compound & space group & system & method & result \\
\hline
delafossite PdCoO$_2$ & R$\bar{3}$m, No. 166 & +2.4% (0001) biaxial strain & DFT-PBEsol & lowest zone-center optical phonon frequency (negative if imaginary) 161.7 cm-1 \\
Be$_4$CdTe$_5$ & I$\bar{4}$m2, No. 119 & +1.6% strain applied along the [001] axis & DFT-HSE06 & lowest zone-center optical phonon frequency (negative if imaginary) 42.63 cm-1 \\
Li3Y6Al2In & Immm & - & DFT-PBEsol & lowest zone-center optical phonon frequency (negative if imaginary) 55.45 cm-1 \\
CSe & Pnma, No. 62 & at p = 1.5 GPa & HSE06+D3 & lowest zone-center optical phonon frequency (negative if imaginary) -29.22 cm-1 \\
W2Co3Cu & R-3m & - & PET-OMat-S (machine-learned potential) & lowest zone-center optical phonon frequency (negative if imaginary) -34.13 cm-1 \\
BaSrZnAg & F$\bar{4}$3m, No. 216 & - & PET-OMat-S (machine-learned potential) & lowest zone-center optical phonon frequency (negative if imaginary) 54.11 cm-1 \\
antifluorite Li$_2$Te & - & - & PBEsol+D3(BJ) & lowest zone-center optical phonon frequency (negative if imaginary) 292.8 cm-1 \\
2H-WTe$_2$ & - & - & rev-vdW-DF2 & lowest zone-center optical phonon frequency (negative if imaginary) 22.68 cm-1; average κ$_L$ at room temperature 15.43 W/m·K; κ$_L$ perpendicular to c at room temperature 21.96 W/m·K; lattice thermal conductivity κ$_L$ along c at room temperature 2.378 W/m·K; direction-averaged lattice contribution to the thermal conductivity at room temperature with every element isotopically pure 15.89 W/m·K \\
TiMoTe$_4$ & P$\bar{6}$m2, No. 187 & - & rVV10 & lowest zone-center optical phonon frequency (negative if imaginary) 21.08 cm-1 \\
RbTl2NbSe4 & I-42m & at 2 GPa & MACE-MPA-0 (machine-learned potential) & lowest zone-center optical phonon frequency (negative if imaginary) 27.28 cm-1 \\
SrPd$_2$GeP & I4mm, No. 107 & - & DFT-PBEsol & lowest zone-center optical phonon frequency (negative if imaginary) 66.66 cm-1 \\
rhombohedral LaAlO$_3$ & - & +1.6% strain applied along the [0001] axis & DFT-PBEsol & lowest zone-center optical phonon frequency (negative if imaginary) -49.19 cm-1 \\
Ag$_2$Al & I4/mmm, No. 139 & - & DFT-r2SCAN & lowest zone-center optical phonon frequency (negative if imaginary) 123.9 cm-1 \\
SrZnO$_2$ & Cmcm, No. 63 & - & rigid-ion Morse (force field) & lowest zone-center optical phonon frequency (negative if imaginary) -38.92 cm-1 \\
LaHfCu$_2$ & P4/mmm, No. 123 & at the lattice parameters of LaHfRh$_2$ & DFT-HSE06 & lowest zone-center optical phonon frequency (negative if imaginary) 67.73 cm-1 \\
MoGeO$_2$ & R$\bar{3}$m, No. 166 & uniaxial [11$\bar{2}$0] strain of -3%, laterally clamped & HSE12s & lowest zone-center optical phonon frequency (negative if imaginary) 85.93 cm-1 \\